SrSnTe2 (#166) was studied in r²SCAN+rVV10, where its CV at 50 K equals 61.6 J/(mol K), its CV at 100 K equals 87.2 J/(mol K), its CV at 200 K equals 96.4 J/(mol K), its CV at 298 K equals 98.0 J/(mol K), its CV at 600 K equals 99.2 J/(mol K) and its CV at 1000 K equals 99.6 J/(mol K).

Cr3Al2B2 (#65) was studied in r2SCAN meta-GGA, where its energy above the hull (EAH) equals 11 meV atom⁻¹, its cohesive energy per atom equals 4.62 eV atom⁻¹, its density of states at the Fermi level equals 0.40 per eV per atom, its bare Sommerfeld coefficient equals 6.58 mJ/(mol K²) and its density ρ equals 5.08 g/cm³.

Nd2Co2Al (#71) (at 20 GPa) was studied in PBEsol+DMFT, where its electronic specific heat coefficient equals 12.270 mJ/(mol K²).

When ZrW2O8 (α, P213) is measured, the heat capacity is 207.01 J/(mol K) (298.15 K). Within r2SCAN meta-GGA, ZrW2O8 (#31) is found to have a CV at 50 K of 51 J/(mol K), a CV at 100 K of 104 J/(mol K), a CV at 200 K of 170 J/(mol K), a CV at 298 K of 204 J/(mol K), a CV at 600 K of 249 J/(mol K) and a CV at 1000 K of 264 J/(mol K).

Sc2TiCo3 (Cmmm) was studied in r2SCAN meta-GGA, where its energy above the hull (EAH) equals 7 meV atom⁻¹, its cohesive energy per atom equals 4.83 eV atom⁻¹, its density of states at the Fermi level equals 0.34 per eV per atom, its bare Sommerfeld coefficient equals 4.86 mJ/(mol K²) and its density ρ equals 5.92 g/cm³.

Within PBEsol+DMFT, SrNbO3 (Imma) is found to have an electronic specific heat coefficient of 4.255 mJ/(mol K²).

Within r2SCAN meta-GGA, Ag-alloyed CuSn (Ag site fraction 3/10 on the Cu sublattice) is found to have a reaction volume change ΔV/V0 (elements → compound) of -2.11 %, a formation enthalpy of -0.0144 eV/atom and a decomposition energy (compound minus competing phases) of 0.025 eV/atom.

Within r2SCAN meta-GGA, NbNi8Pt3 (#156) is found to have an energy above the hull (EAH) of 81 meV atom⁻¹, a cohesive energy per atom of 5.22 eV atom⁻¹, a density of states at the Fermi level of 0.81 per eV per atom, a bare Sommerfeld coefficient of 22.9 mJ/(mol K²), a density ρ of 13.08 g/cm³ and a formation energy E_f calculated with spin–orbit coupling (SOC) of -0.163 eV atom⁻¹.